Simulation summary

Pb2SnAs2 in R-3m / optB86b-vdW / magnetic moment: 0.00 μB/formula unit
tetragonal MoSc8 in I4/mmm / r2SCAN / magnetic moment: 0.00 μB per formula unit
tetragonal CaLiN in P4/nmm / r2SCAN / net magnetic moment: 0.00 μB per formula unit
Zr2NbGe2 in P4/mbm / r2SCAN / magnetic moment per formula unit: 0.00 μB
hexagonal In2Si4O9 in P6_3/m / r2SCAN / magnetic moment: 0.00 μB/formula unit
tetragonal Ta2CuO6 in P4_2/mnm / r2SCAN / magnetic moment: 1.00 μB per formula unit
cubic CrMn3O6 in Ia-3 / HSE06 / total magnetic moment per formula unit: 0.00 μB
rhombohedral YScB2O6 in R-3 / r2SCAN / net moment: 0.00 μB/formula unit
Ag4Mg14InSbTe20 in I-4 / r²SCAN+rVV10 / net magnetisation: 0.00 μB per formula unit
hexagonal AlNbNi2 in P6_3/mmc / r2SCAN / total spin moment: 0.15 μB per formula unit
GdCu2In in Fm-3m / PBEsol (remark: other calculations of this phase find no net moment) / total magnetic moment: 7.10 μB per formula unit
orthorhombic Sn2NaKO2F6 in Pnma / HSE06 / total spin moment: 0.00 μB/formula unit
monoclinic VHf2Te6 in C2/m / r²SCAN+D3(BJ) (remark: other calculations of this phase find no net moment) / magnetic moment: 1.73 μB per formula unit
cubic Co3Ir in Pm-3m / LDA / total magnetic moment: 2.78 μB per formula unit
triclinic Ni3Ir3Fe3V2Nb in P-1 / PBEsol (remark: doubtful; another spin order may be lower) / total magnetic moment: 4.65 μB/formula unit
cubic WHg12Mg3Se16 in I-43m / r²SCAN+rVV10 (remark: the magnetic order is undecided) / magnetic moment: 1.48 μB per formula unit
rhombohedral BAsO3Se in R3 / r²SCAN+rVV10 / total spin moment: 0.00 μB/formula unit
K2Na2GaVN4 in P2/c / r2SCAN / net magnetic moment: 0.00 μB per formula unit
cubic RhFeScGe in F-43m / r2SCAN / magnetic moment: 0.00 μB/formula unit
PbTb2I2 in P-3m1 / r²SCAN+rVV10 (remark: 4f moments left out) / magnetic moment per formula unit: 0.00 μB
YPd5Hg2 in I4/mmm / LDA / magnetic moment per formula unit: 0.00 μB
Cu3PO4 in P-3m1 / r²SCAN+rVV10 / net magnetisation: 0.00 μB per formula unit
cubic SnPdGdLi in F-43m / r2SCAN / total magnetic moment: 0.00 μB/formula unit
tetragonal Pb4NiK in I4/mcm / r2SCAN / net moment per formula unit: 0.00 μB